Calculated properties

## Sc-Ti-Co-Ru compound ScTiCoRu [#99]
r²SCAN+SOC results
orbital moment per Co atom (M ∥ c): 0.038 Bohr magnetons
orbital moment per Co atom (M ∥ a): 0.037 Bohr magnetons

## Sr2Fe2AsO3 [#129]
r²SCAN results
total magnetic moment per atom: 0.00 μ_B/atom